First-principles data

Within DFT (LDA), Ra2YPO6 [Fm-3m] (remark: doubtful: it includes the strain energy of another functional's geometry) is found to have an enthalpy of formation of -3.14 eV/atom.
Within DFT-r2SCAN, InPd4Sc2Y [R-3m] is found to have an enthalpy of formation of -0.85 eV/atom.
Within DFT-r2SCAN, Cr4AlGa [P4/nmm] (2 + 2 superlattice) is found to have an enthalpy of formation of 0.08 eV/atom.
Within r2SCAN+U, Ca3Cu3P4O16 [P21/c] is found to have an enthalpy of formation of -2.52 eV/atom.